BBe3LiO5 in P21, no. 4 | r2SCAN | E_form: -2.79 eV atom⁻¹